Computed values

Q: What does r2SCAN+SOC give for electrons in YAlC in Cmcm (remark: The undoped crystal's own electrons and holes change the coefficient by 10 μV/K or more up to 10²¹ per cm³ at 300 K, up to 10²¹ at 600 K and up to 10²¹ at 900 K, and the second set's often at heavier doping and lower temperature too. Those values hang on the overlap, and on giving electrons and holes the same relaxation time. r2SCAN can close a real gap. HSE06 gives these bands no gap)?
A: The Seebeck coefficient at 300 K (doping 1e+18 per cm³) is -9 μV/K, the Seebeck coefficient at 300 K (doping 1e+19 per cm³) is -9 μV/K, the Seebeck coefficient at 300 K (doping 1e+20 per cm³) is -8 μV/K and the Seebeck coefficient at 300 K (doping 1e+21 per cm³) is -5 μV/K.

Q: What does r2SCAN+SOC give for n-type conduction in Te2O5 in P21, No. 4?
A: The Seebeck coefficient at 300 K (doping 1e+18 per cm³) is -544 μV/K, the Seebeck coefficient at 300 K (doping 1e+19 per cm³) is -348 μV/K, the Seebeck coefficient at 300 K (doping 1e+20 per cm³) is -166 μV/K and the Seebeck coefficient at 300 K (doping 1e+21 per cm³) is -39 μV/K.